Calculated properties

tetragonal VGe2 (I4/mmm, No. 139) | r2SCAN meta-GGA | unit cell volume: 86.85 Å³ | number of atoms in the cell: 6 | volume per atom: 14.48 Å³
rhombohedral Sn4SiGe3 (R3m, No. 160) | PET-OMAD-S (machine-learned potential) | unit cell volume (hexagonal axes): 674.4 Å³ | number of formula units Z: 3
HfNb3Pt4Ge4 (Pm) | r2SCAN meta-GGA | unit-cell volume (12 atoms): 194.0 Å³
orthorhombic NaGaH4 (Cmcm, No. 63) | r2SCAN meta-GGA | cell volume V (24 atoms): 311.8 Å³
hexagonal CaZnGe (P6_3/mmc, No. 194) | r2SCAN meta-GGA | unit-cell volume (12 atoms): 263.0 Å³
monoclinic GaAl2PAs2 (C2/m, No. 12) | GFN1-xTB (tight binding) | unit cell volume: 208.6 Å³ | number of formula units Z: 2 | volume per atom: 17.39 Å³
orthorhombic Fe3Ni3Zn2C2 (Fmmm, No. 69) | PET-OMat-S (machine-learned potential) | unit cell volume: 423.8 Å³ | number of atoms in the cell: 40
monoclinic Y3Zr2N4 (C2/m, No. 12) | r2SCAN meta-GGA | unit-cell volume: 275.8 Å³ | number of formula units Z: 2
tetragonal Rb2CdGeSe4 (I-4, No. 82) | r2SCAN meta-GGA | volume of the unit cell: 520.0 Å³ | number of formula units Z: 2
cubic CoNi2Si (Fm-3m, No. 225) | DFT (PBEsol) | unit cell volume (Z = 4): 167.7 Å³
ZnCd5S4Te2 (P1) | r2SCAN meta-GGA | conventional cell volume: 326.3 Å³ | number of formula units Z: 1 | volume per atom: 27.19 Å³
rhombohedral SnPbSSe (R3m, No. 160) | DFT (PBE) | conventional cell volume (hexagonal axes): 329.8 Å³ | number of formula units Z: 3 | volume per atom: 27.49 Å³
trigonal HgAs2O6 (P-31m, No. 162) | DFT (PBE) | unit cell volume: 109.0 Å³ | number of formula units Z: 1
monoclinic AgSnSiSe4 (C2, No. 5) | DFT (PBEsol) | unit cell volume: 390.2 Å³ | number of formula units Z: 2
trigonal In2Ga2S3Te (P3m1, No. 156) | MACE-MPA-0+D3(BJ) (machine-learned potential) | unit cell volume: 213.7 Å³ | number of formula units Z: 1
monoclinic WCu3As4 (Cm, No. 8) | r2SCAN+rVV10 | conventional cell volume: 2661 Å³ | number of formula units Z: 20